First-principles data

HfSn/diamond(111) was studied in r2SCAN with HSE06 band edges (remark: this method failed its lab check), where its electron Schottky barrier equals 3.83 eV and its hole Schottky barrier equals 1.47 eV.
Within r2SCAN+rVV10 with HSE06 band edges, a tetragonal WSi2(001) contact to tetragonal BaTiO3(100) (remark: this method failed a lab check: a barrier's change between two metals on one substrate) is found to have an electron Schottky barrier of -0.0241 eV and a hole Schottky barrier of 3.31 eV.